crystal & symmetry & method & remark & M_tot per f.u. [μ_B] \\
\hline
Pb2HfTiO6 & I4mm & r2SCAN & - & 0.00 \\
CsGdCdO3 & Cmcm & r2SCAN & - & 0.00 \\
MnPtSe3S & Pm & r²SCAN+rVV10 & another spin order may be lower & 3.00 \\
KCd(CO3)2 & C2/c & r2SCAN & - & 1.0 \\
InBr2 & I-4 & r2SCAN & - & 0.00 \\
Ca2RuO4 & Cmce & SCAN & doubtful: the run may have ended in a false, metastable or unconverged electronic or spin state & 0.00 \\
VSnSe4 & C2/m & r²SCAN+D3(BJ) & other calculations of this phase find no net moment & 1.06 \\
KCrSnO4 & Pm & r²SCAN+U & - & 0.00 \\